Simulation summary

Rh3Zn2Al in Cmmm; DFT (r2SCAN); unit cell volume 317.6 Å³; number of atoms in the cell 24
rhombohedral VNi3O5 in #166; r2SCAN+U; unit cell volume (hexagonal axes) 1079 Å³; number of atoms in the cell 108